At the r²SCAN level, SrCaPt4Sb4 in P4/nmm (2 + 2 superlattice) shows a calculated density of 10.04 g/cc, a mean NN distance of 2.802 angstrom, a cell length a of 4.671 angstrom, a unit cell dimension c of 21.15 angstrom, an average bond length from Sr to its 18 closest atoms of 3.603 angstrom and an average bond length from Ca to its 18 closest atoms of 3.579 angstrom. At the GGA-PBEsol level, CrRb3S4 in I-43m (fixed Rb3CrSe4 cell) shows a mean NN distance of 2.572 angstrom and an average first-shell bond length around the S site of 2.127 angstrom. At the TASK level, CrNa3O4 in I-42m shows a calculated energy gap of 0.00 eV. According to r²SCAN, Sr2Zn3Ga in Cm has an electric field gradient Vzz at Ga of 2.80 ×10²¹ V/m², an EFG asymmetry parameter η at the Ga site of 0.43, a magnitude of e²qQ/h at the Ga site of 11.6 MHz and a highest nuclear quadrupole resonance frequency of gallium of 5.97 MHz. Experiment gives CdTe (zincblende, F-43m) a Poisson's ratio of 0.41. At the rev-vdW-DF2 level, CdTe in R-3m shows a second-order elastic constant C13 of 9.87 GPa, a second-order elastic constant C33 of 25.01 GPa, a second-order elastic constant C44 of 9.36 GPa and a Poisson's ratio (Voigt–Reuss–Hill average) of 0.269. According to r²SCAN, NPY10 in P2/m (under biaxial strain of +3% in the (001) plane) has a distance from Y to its farthest first-shell neighbor of 3.915 angstrom and a relative change in the (001) interplanar spacing of -1.325 %. According to vdW-DF2, AlCoPtZr in F-43m (remark: not the ground state) has a lowest Γ-point phonon frequency excluding acoustic modes (imaginary reported as negative) of 119.7 cm^-1. According to GGA-PBEsol, YMg2Si2 in C2/m has an average nearest-neighbor distance at the 8-coordinate Mg site of 2.806 angstrom. At the r²SCAN level, Ca4Ga3Pd2 in C2/m shows an ε″ (interband, 3 eV) of 5.2 and an ε″ (interband, 5 eV) of 4.7. According to r²SCAN+U, Cs2NaUOF5 in I4mm has an absolute local spin moment on U including SOC of 1.44 Bohr magnetons and a total spin magnetization with SOC of 1.93 μB per formula unit. At the HSE level, Sn at the Sb position in SbSe3Y in P21/m shows an E(+1/0) - E_VBM of 0.15 eV, an E_CBM - E(+1/0) of 1.19 eV, an E(0/-1) - E_VBM of 0.34 eV and an E_CBM - E(0/-1) of 1.00 eV. At the r²SCAN level, Mo2O5 in I-4 (remark: the magnetic order is undecided) shows a magnetization M of 0.03 μB per atom.